Ru₂ZrGa (P4/mmm, No. 123) / DFT (r2SCAN) / free-carrier plasma frequency: 4.82 eV / rms band velocity at the Fermi level: 5.45 ×10⁵ m/s / bulk resistivity × electron mean free path: 12.5 ×10⁻¹⁶ Ω m² / minimum unscreened plasma frequency: 4.53 eV / highest plasma frequency ωp in any direction: 4.96 eV / product of resistivity and electron mean free path along the most favourable axis: 11.3 ×10⁻¹⁶ Ω m²
YN(100) on top of cubic ZnS(100) / r2SCAN+rVV10 with HSE06 band edges / valence band step from the substrate to the film: 0.89 eV / conduction band step from the substrate to the film: -1.45 eV
C14H6K2O18Tb2 (P-1), C vacancy, site 2i at 0.47 0.66 0.96 / r2SCAN+rVV10 with HSE06 band edges (remark: further charges may be stable) / number of unpaired electrons in the +1 charge state: 1 / number of unpaired electrons in the 0 charge state: 0.00
cubic diamond (carbon), nearest-neighbor Cᵢ–S_C pair / hybrid DFT (HSE06) (remark: the host may rearrange around S_C–C_i(0)) / total magnetization for charge state q = 0: 0 μ_B
CdS₂O₇ (cadmium disulfate) (P2₁/c, No. 14), at 300 K / DFT (r2SCAN) / median mean free path of heat carriers: 11 nm / median group velocity vg of the heat carriers: 1.8 km/s
Ca(110)/Si₂CN₄(100) junction / r2SCAN+rVV10 (remark: this method failed a lab check: work of separation) / separation work: 1.89 J/m2
Rb₂NiF₆ (rubidium hexafluoronickelate(IV)) (Fm3̄m, No. 225), at 300 K / r2SCAN+U / phonon frequency at which cumulative κ_lat reaches 50% of the total: 46 cm-1 / phonon frequency at which cumulative κ_lat reaches 90% of the total: 82 cm-1
BaPdAgAu (R3m) / DFT (r2SCAN) / formation enthalpy: -0.47 eV per atom
Ag2IrO5 (C2/c) / DFT (r2SCAN) / Vzz(Ag): 4.86 ×10²¹ V/m²
CsCoO₂ (P4/nmm, No. 129) / rev-vdW-DF2+U (remark: not the ground state; doubtful: it relaxed to a cell whose proportions differ from the given one's by over 8%) / magnetic moment: 1.00 μB/atom
HfTiS4 (P2/m) / r2SCAN+rVV10 / avg. on-site spring constant k of Hf: 191 N/m / avg. on-site spring constant k of Ti: 132 N/m / avg. on-site spring constant k of S: 135 N/m
Fm-3m Cu(111) on P212121 As2O5(101) / r2SCAN+rVV10 / closest atomic contact across the interface: 1.94 angstrom / interfacial dipole energy: -1.20 eV